crystal  space group  theory  percent change of axes for 1 percent of volume (a)  percent change of axes for 1 percent of volume (b)  percent change of axes for 1 percent of volume (c)
orthorhombic Sn2O(CN2)  Pccn, orthorhombic  r2SCAN  0.74  0.07  0.20
epsilon-Bi2O3  Pccn, orthorhombic  r2SCAN  0.78  0.06  0.16